Computed values

r2SCAN meta-GGA predicts that BaSrHf2O6 (space group Fm-3m) has a cell volume V of 565.8 Å³ and a number of formula units Z of 4. r2SCAN meta-GGA predicts that LaTe (space group P63/mmc) has a unit cell volume (Z = 2) of 140.2 Å³. PET-OMat-S (machine-learned potential) predicts that Cd4ZnS4Te (space group I-4m2) has a unit cell volume of 533.3 Å³ and a number of formula units Z of 2. SevenNet-l3i5 (machine-learned potential) predicts that Pb2STe (space group R3m) has a cell volume V (hexagonal axes) of 1490 Å³ and a number of atoms in the cell of 48. MACE-MPA-0 (machine-learned potential) gives Ni2SbTe2 (space group P6_3/mmc) a volume of the conventional unit cell (10 atoms) of 218.4 Å³ and a volume per atom of 21.84 Å³. HSE06 hybrid DFT predicts that PtCuAl (space group Imm2) has a volume of the unit cell of 81.56 Å³ and a number of formula units Z of 2. PBEsol+D3(BJ) predicts that AlGaSSe2 (space group Cm) has a volume of the conventional unit cell of 207.5 Å³, a number of formula units Z of 2 and a volume per atom of 20.75 Å³. r2SCAN+rVV10 gives TiBF (space group Cmcm) a volume of the conventional unit cell (Z = 4) of 130.1 Å³ and a volume per atom of 10.84 Å³.